Calculated properties

| compound | symmetry | system | theory | result |
|---|---|---|---|---|
| Ag₂HgGeTe₂Se₂ | C2 | (100) face, top layer Ag, then Te, from the bulk band edges | r²SCAN+rVV10 | surface ionization potential 4.9 eV |
| Bi8Te3 | R-3m | -1.5% biaxial strain in the (0001) plane, other dimensions held | GFN1-xTB (tight binding) | E_strain 7.225 meV atom⁻¹; mean in-plane normal stress in the tension-positive convention -2.432 GPa |